Calculated properties

SevenNet-l3i5 (machine-learned potential) run on La3O10Re2 (C2/m) finished: volume of the conventional unit cell (30 atoms) = 411.1 Å³
DFT-PBEsol run on NbO8TiVW (Pmmm) finished: volume of the unit cell = 128.5 Å³, number of formula units Z = 1, volume per atom = 10.71 Å³
DFT-r2SCAN run on Cl8CuPdSr2 (Fmmm) (remark: not the ground state) finished: unit-cell volume = 1213 Å³, number of formula units Z = 4
PET-OMat-S (machine-learned potential) run on Au2BiSn (P-6m2) finished: unit cell volume = 101.0 Å³, number of atoms in the cell = 4
MS2 run on Cu (Fm-3m) finished: cell volume = 44.51 Å³, number of atoms in the cell = 4
r²SCAN+rVV10 run on CdSe (cadmium selenide) (P4/nmm) finished: cell volume = 98.76 Å³, number of formula units Z = 2
PET-MAD-S 1.6 (machine-learned potential) run on AsI2KSr2 (P-6m2) finished: unit cell volume (6 atoms) = 228.6 Å³
PET-MAD-S 1.6 (machine-learned potential) run on Se4Si3 (Pbam) finished: unit cell volume (14 atoms) = 312.3 Å³, volume per atom = 22.31 Å³